According to MS2, LaVI5O16 (space group P21/c) has a spin moment of V of 0.70 μB.